Crystal; Space group; Functional; Result
Ba3Cu2Sc2O5S2; I4/mmm; r2SCAN+SOC; "valence-band spin-splitting energy 0.00 meV; valence-band spin-splitting strength α_v 0.00 eV Å; magnitude of the conduction-band spin splitting 0.00 meV; linear spin-splitting coefficient of the conduction band 0.00 eV Å"
Ba3BN3; P4/mmm; r2SCAN+SOC; "valence-band spin-splitting energy 0.00 meV; valence-band spin-splitting strength α_v 0.00 eV Å; magnitude of the conduction-band spin splitting 0.00 meV; linear spin-splitting coefficient of the conduction band 0.00 eV Å"
C16H16Cl2N4O6; P-1; r2SCAN+SOC; "valence-band spin-splitting energy 0.00 meV; valence-band spin-splitting strength α_v 0.00 eV Å; magnitude of the conduction-band spin splitting 0.00 meV; linear spin-splitting coefficient of the conduction band 0.00 eV Å"
wurtzite AlP; P6_3mc, No. 186; r2SCAN+SOC; "valence-band spin-splitting energy 0.00 meV; magnitude of the conduction-band spin splitting 0.00 meV"
RbCdClF2; P4mm, No. 99; r2SCAN+SOC; "valence-band spin-splitting energy 0.00 meV; magnitude of the conduction-band spin splitting 0.00 meV"
Ba2MgF6; I4/mmm, No. 139; r2SCAN+SOC; "valence-band spin-splitting energy 0.00 meV; valence-band spin-splitting strength α_v 0.00 eV Å; magnitude of the conduction-band spin splitting 0.00 meV; linear spin-splitting coefficient of the conduction band 0.00 eV Å"
Li3Sr2NbN4; Pnnm, No. 58; r2SCAN+SOC; "valence-band spin-splitting energy 0.00 meV; valence-band spin-splitting strength α_v 0.00 eV Å; magnitude of the conduction-band spin splitting 0.00 meV; linear spin-splitting coefficient of the conduction band 0.00 eV Å"
ordered Ba0.5Sr0.5H2; P4/mmm, No. 123; r2SCAN+SOC; "valence-band spin-splitting energy 0.00 meV; valence-band spin-splitting strength α_v 0.00 eV Å; magnitude of the conduction-band spin splitting 0.00 meV; linear spin-splitting coefficient of the conduction band 0.00 eV Å"
Tl2YP2S7; C2/c, No. 15; r2SCAN+SOC; "valence-band spin-splitting energy 0.00 meV; valence-band spin-splitting strength α_v 0.00 eV Å; magnitude of the conduction-band spin splitting 0.00 meV; linear spin-splitting coefficient of the conduction band 0.00 eV Å"
ordered BeSn0.5Si0.5P2; I-4, No. 82; r2SCAN+SOC; "valence-band spin-splitting energy 0.00 meV; magnitude of the conduction-band spin splitting 0.00 meV"
Rb2PbUO6; Fm-3m, No. 225; r2SCAN+SOC; "valence-band spin-splitting energy 0.00 meV; valence-band spin-splitting strength α_v 0.00 eV Å; magnitude of the conduction-band spin splitting 0.00 meV; linear spin-splitting coefficient of the conduction band 0.00 eV Å"
MgCd2Cl6; C2/m, No. 12; r2SCAN+SOC; "valence-band spin-splitting energy 0.00 meV; valence-band spin-splitting strength α_v 0.00 eV Å; magnitude of the conduction-band spin splitting 0.00 meV; linear spin-splitting coefficient of the conduction band 0.00 eV Å"
La2SeS2; Immm, No. 71; r2SCAN+SOC; "valence-band spin-splitting energy 0.00 meV; valence-band spin-splitting strength α_v 0.00 eV Å; magnitude of the conduction-band spin splitting 0.00 meV; linear spin-splitting coefficient of the conduction band 0.00 eV Å"
K2Hg2TeO6; C2/m; r2SCAN+SOC; "valence-band spin-splitting energy 0.00 meV; valence-band spin-splitting strength α_v 0.00 eV Å; magnitude of the conduction-band spin splitting 0.00 meV; linear spin-splitting coefficient of the conduction band 0.00 eV Å"
ordered CaTe0.5S0.5; R-3m, No. 166; r2SCAN+SOC; "valence-band spin-splitting energy 0.00 meV; valence-band spin-splitting strength α_v 0.00 eV Å; magnitude of the conduction-band spin splitting 0.00 meV; linear spin-splitting coefficient of the conduction band 0.00 eV Å"
InRhF6; R-3, No. 148; r2SCAN+SOC; "valence-band spin-splitting energy 0.00 meV; valence-band spin-splitting strength α_v 0.00 eV Å; magnitude of the conduction-band spin splitting 0.00 meV; linear spin-splitting coefficient of the conduction band 0.00 eV Å"
Sr2NiH4; Pmmn, No. 59; r2SCAN+SOC; "valence-band spin-splitting energy 0.00 meV; valence-band spin-splitting strength α_v 0.00 eV Å; magnitude of the conduction-band spin splitting 0.00 meV; linear spin-splitting coefficient of the conduction band 0.00 eV Å"
LiCa2NS; P4/mmm, No. 123; r2SCAN+SOC; "valence-band spin-splitting energy 0.00 meV; valence-band spin-splitting strength α_v 0.00 eV Å; magnitude of the conduction-band spin splitting 0.00 meV; linear spin-splitting coefficient of the conduction band 0.00 eV Å"
C7H10I2N2OSe; P-1, No. 2; r2SCAN+SOC; "valence-band spin-splitting energy 0.00 meV; valence-band spin-splitting strength α_v 0.00 eV Å; magnitude of the conduction-band spin splitting 0.00 meV; linear spin-splitting coefficient of the conduction band 0.00 eV Å"
Bi3SBr7; P3m1, No. 156; r2SCAN+SOC; "valence-band spin-splitting energy 35 meV; magnitude of the conduction-band spin splitting 32 meV; linear spin-splitting coefficient of the conduction band 0.51 eV Å"
Ba2Ag2TeSF2; P4mm; r2SCAN+SOC; "valence-band spin-splitting energy 0.00 meV; valence-band spin-splitting strength α_v 0.10 eV Å; magnitude of the conduction-band spin splitting 0.00 meV; linear spin-splitting coefficient of the conduction band 0.13 eV Å"
C2H6K3O8P; P-1, No. 2; r2SCAN+SOC; "valence-band spin-splitting energy 0.00 meV; valence-band spin-splitting strength α_v 0.00 eV Å; magnitude of the conduction-band spin splitting 0.00 meV; linear spin-splitting coefficient of the conduction band 0.00 eV Å"
BaBeAsH; P4/nmm, No. 129; r2SCAN+SOC; "valence-band spin-splitting energy 0.00 meV; valence-band spin-splitting strength α_v 0.00 eV Å; magnitude of the conduction-band spin splitting 0.00 meV; linear spin-splitting coefficient of the conduction band 0.00 eV Å"
clinopyroxene CaMgGe2O6; -; r2SCAN+SOC; "valence-band spin-splitting energy 0.00 meV; valence-band spin-splitting strength α_v 0.00 eV Å; magnitude of the conduction-band spin splitting 0.00 meV; linear spin-splitting coefficient of the conduction band 0.00 eV Å"
NaLuCr2O8; I-4m2; r2SCAN+SOC; "valence-band spin-splitting energy 0.00 meV; magnitude of the conduction-band spin splitting 0.00 meV"
ordered Sb2Se0.75S2.25; P-1, No. 2; r2SCAN+SOC; "valence-band spin-splitting energy 0.00 meV; valence-band spin-splitting strength α_v 0.00 eV Å; magnitude of the conduction-band spin splitting 0.00 meV; linear spin-splitting coefficient of the conduction band 0.00 eV Å"
Rb2Li4BiSb; Pmm2, No. 25; r2SCAN+SOC; "valence-band spin-splitting energy 0.00 meV; magnitude of the conduction-band spin splitting 0.00 meV; linear spin-splitting coefficient of the conduction band 0.14 eV Å"
Pb(BF4)Br; C2/m, No. 12; r2SCAN+SOC; "valence-band spin-splitting energy 0.00 meV; valence-band spin-splitting strength α_v 0.00 eV Å; magnitude of the conduction-band spin splitting 0.00 meV; linear spin-splitting coefficient of the conduction band 0.00 eV Å"
SrAuScTe3; Cmcm; r2SCAN+SOC; "valence-band spin-splitting energy 0.00 meV; valence-band spin-splitting strength α_v 0.00 eV Å; magnitude of the conduction-band spin splitting 0.00 meV; linear spin-splitting coefficient of the conduction band 0.00 eV Å"
BaNb2O3(AsO4)2; R-3m, No. 166; r2SCAN+SOC; "valence-band spin-splitting energy 0.00 meV; valence-band spin-splitting strength α_v 0.00 eV Å; magnitude of the conduction-band spin splitting 0.00 meV; linear spin-splitting coefficient of the conduction band 0.00 eV Å"
C5H4N2O4Zn; P2_1/c, No. 14; r2SCAN+SOC; "valence-band spin-splitting energy 0.00 meV; valence-band spin-splitting strength α_v 0.00 eV Å; magnitude of the conduction-band spin splitting 0.00 meV; linear spin-splitting coefficient of the conduction band 0.00 eV Å"
RbAcHgO3; P2_1/m, No. 11; r2SCAN+SOC; "valence-band spin-splitting energy 0.00 meV; valence-band spin-splitting strength α_v 0.00 eV Å; magnitude of the conduction-band spin splitting 0.00 meV; linear spin-splitting coefficient of the conduction band 0.00 eV Å"